Crystal	Method	Width of the hyperbolic region [eV]	avg. Im ε_inter for λ from 800 to 2500 nm
hexagonal AlPdGd	r²SCAN	0.00	37